Calculated properties

La3Zn2Ga [Cmmm]
functional: PET-OMat-S (machine-learned potential)
conventional cell volume: 320.5 Å³
number of atoms in the cell: 12

NdPd3H4 [Imm2]
functional: r2SCAN+rVV10
conventional cell volume: 522.7 Å³
number of formula units Z: 6

Ag3ScZrTe5 [P21/m]
functional: r2SCAN+rVV10
conventional cell volume: 1598 Å³
number of atoms in the cell: 60

YOsH6 [R-3m]
functional: GGA-PBEsol
conventional cell volume (hexagonal axes): 192.8 Å³
number of formula units Z: 3
volume per atom: 8.035 Å³

Ag5IO6 [R-3c]
functional: r²SCAN
conventional cell volume (hexagonal axes): 981.4 Å³
number of atoms in the cell: 72

ordered ScSe0.8S0.2 [R-3m]
functional: r²SCAN
conventional cell volume (hexagonal axes): 594.3 Å³
number of atoms in the cell: 30
volume per atom: 19.81 Å³

Fr2TlInCl6 [Fm-3m]
functional: r²SCAN
conventional cell volume (40 atoms): 1381 Å³
volume per atom: 34.53 Å³

Y2MnFeO6 [P2_1/c]
functional: r2SCAN+U
conventional cell volume (20 atoms): 226.0 Å³
volume per atom: 11.30 Å³

WFe5 [P-62m]
functional: EAM (force field)
conventional cell volume: 72.14 Å³
number of formula units Z: 1

VNb4 [C2/m]
functional: r2SCAN+SOC
conventional cell volume (Z = 2): 171.1 Å³

ordered In0.25Ga0.75P0.75As0.25 [Amm2]
functional: HSE
conventional cell volume: 356.9 Å³
number of atoms in the cell: 16

wurtzite ZnO [P63mc]
functional: GGA-PBEsol
conventional cell volume (Z = 2): 47.19 Å³

RuCu2Al4 [I4/mmm]
functional: MS1
conventional cell volume (Z = 2): 202.2 Å³

Ca6CuPb2P [P2_1/c]
functional: GGA-PBE
conventional cell volume: 636.0 Å³
number of atoms in the cell: 20

Hf2ZrN2 [C2/m]
functional: HSE
conventional cell volume (Z = 2): 140.2 Å³

scheelite-type BaMoO4 [I4_1/a]
functional: DFT-LDA
conventional cell volume (Z = 4): 376.7 Å³

AgNi8CuSn2 [P3m1]
functional: MACE-MPA-0 (machine-learned potential)
conventional cell volume (12 atoms): 156.2 Å³
volume per atom: 13.02 Å³

CuAu-ordered Ga2AsSb [P-4m2]
functional: GGA-PBEsol
conventional cell volume: 102.2 Å³
number of formula units Z: 1
volume per atom: 25.56 Å³

Nb2S3Se [Pm]
functional: r2SCAN+D3(BJ)
conventional cell volume: 120.7 Å³
number of formula units Z: 1

Ti5S4 [I4/m]
functional: vdW-DF3-opt1
conventional cell volume (18 atoms): 288.4 Å³

zircon-type ErVO4
functional: HSE
conventional cell volume: 310.6 Å³
number of formula units Z: 4

TiCo4Al3 [R-3m]
functional: r²SCAN
conventional cell volume (hexagonal axes, Z = 3): 284.4 Å³

Ti8ReFe7 [Pm-3m]
functional: r²SCAN
conventional cell volume: 208.5 Å³
number of formula units Z: 1

BaPd2Bi2 [P4/mmm]
functional: PET-OMat-S (machine-learned potential)
conventional cell volume: 140.0 Å³
number of atoms in the cell: 5